crystal & symmetry & case & method & remark & result \\
\hline
monoclinic ZrO2 & P21/c & P on Zr's site & hybrid DFT (HSE06) & - & (+/-) transition level above the valence band 3.28 eV; (+/-) transition level below the conduction band 1.98 eV \\
Mg$_4$TiN$_4$ & P$\bar{1}$, no. 2 & nitrogen interstitial & hybrid DFT (HSE06) & further charges may be stable & (3+/2+) triple donor level above the valence band 0.24 eV; (3+/2+) triple donor level below the conduction band 2.54 eV; (2+/+) double donor level above the valence band 0.92 eV; (2+/+) double donor level below the conduction band 1.87 eV; (+/0) donor level above the valence band 1.13 eV; (+/0) donor level below the conduction band 1.66 eV \\
amorphous HfSiO4 & - & interstitial Li, mean over sites & DFT (r2SCAN) & the same calculation in HSE06 failed its lab check; a learned potential made the glass & (+/0) donor level above the valence band 4.19 eV \\
Pr2MoB2O9 & P-1 & interstitial Mo & r²SCAN with HSE06 band edges & further charges may be stable; 4f levels left out & (2+/+) double donor level above the valence band 2.68 eV; (2+/+) double donor level below the conduction band 2.05 eV; (+/0) donor level above the valence band 3.00 eV; (+/0) donor level below the conduction band 1.74 eV; (0/-) acceptor level above the valence band 4.06 eV; (0/-) acceptor level below the conduction band 0.68 eV \\
SiO2 & C2221 & interstitial Cu & hybrid DFT (HSE06) & - & (2+/+) double donor level above the valence band 1.09 eV; (2+/+) double donor level below the conduction band 6.40 eV; (+/0) donor level above the valence band 5.42 eV; (+/0) donor level below the conduction band 2.07 eV; (0/-) acceptor level above the valence band 6.21 eV; (0/-) acceptor level below the conduction band 1.28 eV \\
rhombohedral SbI3 & R-3 & Cr on Sb's site & r²SCAN+rVV10 with HSE06 band edges & - & (0/-) acceptor level above the valence band 1.44 eV; (0/-) acceptor level below the conduction band 1.17 eV; (-/2-) double acceptor level above the valence band 2.36 eV; (-/2-) double acceptor level below the conduction band 0.25 eV \\
PtP$_2$O$_6$ & Pmna, no. 53 & vacant oxygen site, lattice site 8i, frac. coords [0.11, 0.26, 0.83] & hybrid DFT (HSE06) & further charges may be stable & (0/-) acceptor level above the valence band 3.28 eV; (0/-) acceptor level below the conduction band 1.11 eV; (-/2-) double acceptor level above the valence band 4.07 eV; (-/2-) double acceptor level below the conduction band 0.32 eV \\
Hf$_2$(CN$_2$)N$_2$ & P$\bar{3}$m1, no. 164 & hafnium-site aluminum & r²SCAN with HSE06 band edges & - & (0/-) acceptor level above the valence band 0.37 eV; (0/-) acceptor level below the conduction band 3.17 eV \\
BiCuW$_2$O$_8$ & P$\bar{1}$, no. 2 & oxygen-site nitrogen, lattice site 2i, frac. coords [0.46, 0.3, 0.52] & DD-RSH-CAM & further charges may be stable & (0/-) acceptor level above the valence band 2.25 eV; (0/-) acceptor level below the conduction band 0.97 eV \\
LaBiCu$_2$O$_2$S$_2$ & P4mm, no. 99 & vacant oxygen site & DD-RSH-CAM & further charges may be stable & (2+/0) transition level above the valence band 1.04 eV; (2+/0) transition level below the conduction band 0.72 eV \\
AgCu2PS4 & Pmn21 & interstitial H & hybrid DFT (HSE06) & - & (+/-) transition level above the valence band 1.06 eV; (+/-) transition level below the conduction band 1.36 eV \\
AgCd2GaS4 & I-42m & interstitial H & hybrid DFT (HSE06) & - & (+/0) donor level above the valence band 2.07 eV; (+/0) donor level below the conduction band 0.03 eV; (0/-) acceptor level above the valence band 2.08 eV; (0/-) acceptor level below the conduction band 0.02 eV \\